Calculated properties

rhombohedral NiTi (space group R-3m) was studied in r2SCAN meta-GGA (remark: doubtful: it relaxed to a cell whose proportions differ from the given one's by over 8%), where its volume of the conventional unit cell (hexagonal axes) equals 83.03 Å³, its number of formula units Z equals 3 and its volume per atom equals 13.84 Å³.
trigonal Li2Mn3O6Si (space group P31m) was studied in r2SCAN+U, where its volume of the unit cell equals 142.2 Å³ and its number of atoms in the cell equals 12.
tetragonal Pd2S (space group P42/nnm) was studied in r2SCAN meta-GGA, where its volume of the conventional unit cell (6 atoms) equals 109.2 Å³ and its volume per atom equals 18.20 Å³.
hexagonal C2Zr3 (space group P63/mmc) was studied in MACE-MPA-0 (machine-learned potential), where its unit cell volume equals 159.0 Å³ and its number of atoms in the cell equals 10.
monoclinic GaIn3P3Sb (space group Pm) was studied in BEEF-vdW, where its cell volume V equals 221.8 Å³, its number of formula units Z equals 1 and its volume per atom equals 27.72 Å³.
Within r2SCAN+rVV10, orthorhombic ordered Sn3Te0.5Se1.5 (space group Amm2) is found to have a unit-cell volume (20 atoms) of 570.3 Å³ and a volume per atom of 28.52 Å³.
Within DFT (PBEsol), cubic Ba2CrNbO6 (space group Fm-3m) (remark: not the ground state) is found to have a unit cell volume of 509.5 Å³ and a number of atoms in the cell of 40.
tetragonal NiO5Pd4 (space group P42/m) was studied in r2SCAN+U, where its unit-cell volume (20 atoms) equals 243.2 Å³ and its volume per atom equals 12.16 Å³.
Within HSE06+D3(BJ), monoclinic PtS4Se2Ti2 (space group C2/m) is found to have a unit cell volume of 339.4 Å³ and a number of formula units Z of 2.
rhombohedral Al2As3In3N2 (space group R3m) was studied in HSE06 hybrid DFT, where its cell volume V (hexagonal axes) equals 614.8 Å³ and its number of atoms in the cell equals 30.
Within PET-OMat-S (machine-learned potential), rhombohedral Ni3PdPtZr (space group R3m) is found to have a cell volume V (hexagonal axes) of 250.0 Å³ and a number of formula units Z of 3.
Within HSE06 hybrid DFT, AlB2-type B2Y is found to have a unit cell volume (Z = 1) of 36.05 Å³.
trigonal Ge2MoW (space group P-3m1) was studied in DFT (PBEsol), where its unit cell volume equals 62.13 Å³, its number of formula units Z equals 1 and its volume per atom equals 15.53 Å³.
Within r2SCAN meta-GGA, triclinic BiO4Pd2 (space group P-1) is found to have a volume of the unit cell (14 atoms) of 180.7 Å³ and a volume per atom of 12.91 Å³.
Within r2SCAN meta-GGA, orthorhombic AsF7Zn (space group Imma) is found to have a unit-cell volume of 507.2 Å³ and a number of atoms in the cell of 36.
Within r2SCAN+rVV10, orthorhombic H6Li2N3Rb (space group Cmcm) is found to have a cell volume of 479.5 Å³, a number of formula units Z of 4 and a volume per atom of 9.990 Å³.
orthorhombic CTi3 (space group Cmcm) was studied in HSE12s, where its unit cell volume equals 210.0 Å³ and its number of atoms in the cell equals 16.
Within DFT (PBE), monoclinic Cd2HfO6Si (space group Cm) is found to have a unit cell volume of 228.5 Å³ and a number of atoms in the cell of 20.
rhombohedral In4MnSe8Sn (space group R3m) was studied in r2SCAN+rVV10, where its unit cell volume (hexagonal axes, 42 atoms) equals 1088 Å³.
rhombohedral CGe4Sn3 (space group R3m) was studied in revTPSS, where its unit cell volume (hexagonal axes) equals 573.9 Å³, its number of atoms in the cell equals 24 and its volume per atom equals 23.91 Å³.
orthorhombic NiTa2 (space group Fmmm) was studied in r2SCAN meta-GGA, where its unit cell volume (12 atoms) equals 184.7 Å³.
alpha-CuInSe2 was studied in PET-OMAD-S (machine-learned potential), where its cell volume V (16 atoms) equals 385.5 Å³.
Within DFT (PBEsol), Bi2Te3 (space group R-3c) is found to have a volume of the unit cell (hexagonal axes) of 1119 Å³, a number of formula units Z of 6 and a volume per atom of 37.30 Å³.
ScNi2InN (space group P4/mmm) was studied in BEEF-vdW, where its unit-cell volume (5 atoms) equals 70.50 Å³.